First-principles data

FeCo3Al4 (No. 123) | r²SCAN | average phonon frequency of the Fe atoms: 210 cm⁻¹ | average phonon frequency of the Co atoms: 231 cm⁻¹ | average phonon frequency of the Al atoms: 326 cm⁻¹
CaSnIrO6 (P-31c) | r²SCAN | average phonon frequency of the Ca atoms: 196 cm⁻¹ | average phonon frequency of the Sn atoms: 194 cm⁻¹ | average phonon frequency of the Ir atoms: 199 cm⁻¹ | average phonon frequency of the O atoms: 451 cm⁻¹
Ca5Ge3H (No. 140) | r²SCAN | average phonon frequency of the Ca atoms: 155 cm⁻¹ | average phonon frequency of the Ge atoms: 125 cm⁻¹ | average phonon frequency of the H atoms: 843 cm⁻¹
Pt3Ge2 (No. 62) | r²SCAN | average phonon frequency of the Pt atoms: 100 cm⁻¹ | average phonon frequency of the Ge atoms: 169 cm⁻¹
Na5Sn2 (No. 166) | r²SCAN | average phonon frequency of the Na atoms: 128 cm⁻¹ | average phonon frequency of the Sn atoms: 76 cm⁻¹
CuCrSbO6 (No. 102) | r2SCAN+U | average phonon frequency of the Cu atoms: 251 cm⁻¹ | average phonon frequency of the Cr atoms: 315 cm⁻¹ | average phonon frequency of the Sb atoms: 222 cm⁻¹ | average phonon frequency of the O atoms: 462 cm⁻¹
GaAlS3 (No. 36) | r2SCAN+rVV10 | average phonon frequency of the Ga atoms: 189 cm⁻¹ | average phonon frequency of the Al atoms: 273 cm⁻¹ | average phonon frequency of the S atoms: 270 cm⁻¹
AuBrF6 (No. 4) | r2SCAN+rVV10 | average phonon frequency of the Au atoms: 140 cm⁻¹ | average phonon frequency of the Br atoms: 205 cm⁻¹ | average phonon frequency of the F atoms: 302 cm⁻¹
Sc6NbO12 (No. 148) | r²SCAN | average phonon frequency of the Sc atoms: 238 cm⁻¹ | average phonon frequency of the Nb atoms: 152 cm⁻¹ | average phonon frequency of the O atoms: 406 cm⁻¹
LuBiCl6 (No. 5) | r2SCAN+rVV10 | average phonon frequency of the Lu atoms: 100 cm⁻¹ | average phonon frequency of the Bi atoms: 83 cm⁻¹ | average phonon frequency of the Cl atoms: 162 cm⁻¹
paraelectric antimony sulfoiodide | r2SCAN+rVV10 | average phonon frequency of the Sb atoms: 100 cm⁻¹ | average phonon frequency of the S atoms: 233 cm⁻¹ | average phonon frequency of the I atoms: 74 cm⁻¹
CrHf3Se8 (R-3m) | r2SCAN+rVV10 | average phonon frequency of the Cr atoms: 194 cm⁻¹ | average phonon frequency of the Hf atoms: 107 cm⁻¹ | average phonon frequency of the Se atoms: 151 cm⁻¹
AgZn2GaTe4 (I-42m) | r2SCAN+rVV10 | average phonon frequency of the Ag atoms: 86 cm⁻¹ | average phonon frequency of the Zn atoms: 135 cm⁻¹ | average phonon frequency of the Ga atoms: 165 cm⁻¹ | average phonon frequency of the Te atoms: 116 cm⁻¹
lead diselenite (PbSe2O5) (No. 14) | r²SCAN | average phonon frequency of the Pb atoms: 66 cm⁻¹ | average phonon frequency of the Se atoms: 242 cm⁻¹ | average phonon frequency of the O atoms: 394 cm⁻¹
SrGe7P12 (R-3) | r²SCAN | average phonon frequency of the Sr atoms: 39 cm⁻¹ | average phonon frequency of the Ge atoms: 193 cm⁻¹ | average phonon frequency of the P atoms: 288 cm⁻¹
potassium hydrogen selenite (KHSeO3) (No. 2) | r²SCAN | average phonon frequency of the K atoms: 119 cm⁻¹ | average phonon frequency of the H atoms: 1618 cm⁻¹ | average phonon frequency of the Se atoms: 239 cm⁻¹ | average phonon frequency of the O atoms: 399 cm⁻¹